crystal; method; remark; barrier height for electrons going from the bottom layer to the top layer [eV]
monolayer ZnPS3 stacked on monolayer ZrSSe; r2SCAN+rVV10 with HSE06 band edges; -; 1.606
monolayer SiH stacked on monolayer WSi2N4; r2SCAN+rVV10 with HSE06 band edges; -; 0.276
monolayer CdI2 stacked on monolayer PtSe2; r2SCAN+rVV10 with HSE06 band edges; -; 0.515
monolayer MoSTe stacked on monolayer WSe2; r2SCAN+rVV10 with HSE06 band edges; -; 0.207
phosphorene on GaSe; r2SCAN+rVV10 with HSE06 band edges; -; -0.432
PtTe2 on PtSeS; r2SCAN+rVV10 with HSE06 band edges; unreliable, as it has next to no gap; 0.416
monolayer Mo0.5W0.5Se2 stacked on monolayer ZrSe2; r2SCAN+rVV10 with HSE06 band edges; -; 1.19
monolayer SnSe2 stacked on monolayer Mo0.25W0.75S2; r2SCAN+rVV10 with HSE06 band edges; -; -1.129
ZrNBr on Sb2Te2Se; r2SCAN+rVV10 with HSE06 band edges; -; 0.00879
Mo0.75W0.25S2 on WTe2; r2SCAN+rVV10 with HSE06 band edges; -; -0.437
monolayer SnS2 stacked on monolayer BiOI; r2SCAN+rVV10 with HSE06 band edges; -; -0.137
phosphorene on MoS2; r2SCAN+rVV10 with HSE06 band edges; -; 0.301